Simulation summary

rhombohedral tin bismuth selenide (SnBiSe₃) (R-3, no. 148), +1.6% (0001) biaxial strain, out-of-plane dimension fixed by PBEsol+D3 => calculated E_g 0.00 eV
orthorhombic intermetallic LaPd (Cmcm, no. 63) by PBEsol => calculated E_g 0.00 eV
Ti3SnO8 (C222) by HSE06 => calculated E_g 3.95 eV
trigonal HgMnTeO₆ (P312, no. 149) by HSE06 => calculated E_g 2.77 eV
trigonal barium cobalt ruthenium oxide (Ba₃CoRu₂O₉) (P-3m1, no. 164) by r2SCAN+U => calculated E_g 1.15 eV
KNiFe(PO4)2 (P21/c) by HSE06 => calculated E_g 3.65 eV
orthorhombic sodium mercury arsenide (NaHgAs) (Fddd, no. 70) by HSE06 => calculated E_g 1.39 eV
Zr2AgZn (Pmm2) by LDA+SOC => calculated E_g 0.00 eV
triclinic ZnCdAs₂P₂ (P1, no. 1) by HSE06 => calculated E_g 1.29 eV
Mg3BeN2O (P4/mmm) by r2SCAN+SOC => calculated E_g 1.78 eV
hexagonal intermetallic Nb₂V₃Al(10-10) slab (P6₃/mmc, no. 194), t_film = 4.2 Å by SG4 => calculated E_g 0.00 eV
trigonal Al₂GeSe₂ (P-3m1, no. 164) by HSE06+D3 => calculated E_g 0.83 eV
cubic intermetallic HfPtNiZn (F-43m, no. 216) by HSE12+SOC => calculated E_g 0.00 eV
orthorhombic zinc indium tin nitride (ZnIn₂SnN₄) (Pmn2₁, no. 31) by r2SCAN => calculated E_g 0.27 eV
tetragonal intermetallic NaIn₂Ga (P4/mmm, no. 123) by r2SCAN+rVV10 => calculated E_g 0.00 eV
triclinic LiLu(NO₃)₄ (P1, no. 1) by HSE06 => calculated E_g 5.83 eV
rhombohedral lead mercury telluride (Pb₃Hg₂Te₅) (R-3m, no. 166) by HSE06 => calculated E_g 0.00 eV
GeBiSbS₄, sheet by r2SCAN => calculated E_g 0.31 eV
monoclinic intermetallic Nb₆Mo₃Fe (P2₁/m, no. 11) by r2SCAN => calculated E_g 0.00 eV
AlB2-type TiB₂ (P6/mmm, no. 191) by r2SCAN+rVV10 => calculated E_g 0.00 eV [experimental value: band gap 0 eV (a metal, no gap)]
rhombohedral barium tantalum oxide (Ba₃Ta₂O₈) (R-3m, no. 166) by MS-B86bl => calculated E_g 4.96 eV
Y4Au3Li (P4/mmm) by AM05 => calculated E_g 0.00 eV
tetragonal intermetallic Y₃Rh₂Ag (P4/mmm, no. 123), (001) biaxial strain, ε = +0.75% by WC => calculated E_g 0.00 eV
hexagonal palladium sulfide (Pd₂S) (P6₃/mmc, no. 194) by PBEsol => calculated E_g 0.00 eV
FeSO3 (R-3) by r2SCAN+U => calculated E_g 3.34 eV
V₂GaN MAX phase, non-spin-polarized by r2SCAN => calculated E_g 0.00 eV
Yb2CoRuO6 (P-1) by HSE06 => calculated E_g 1.55 eV
Rb3Ce3PaTe8 (R-3m) by HSE06 => calculated E_g 2.12 eV
monoclinic rubidium calcium vanadium sulfide (RbCaVS₄) (P2₁/m, no. 11) by HSE06 => calculated E_g 2.33 eV
orthorhombic La₃SbS₂ (Immm, no. 71) by r2SCAN+rVV10 => calculated E_g 0.00 eV
orthorhombic sodium lithium iron nitride (Na₂LiFeN₂) (Ibam, no. 72) by HSE06 => calculated E_g 0.00 eV
tetragonal manganese platinum antimonide (MnPt₂Sb) (I4/mmm, no. 139), at the lattice parameters of MnRh₂Sb by HSE06 => calculated E_g 0.00 eV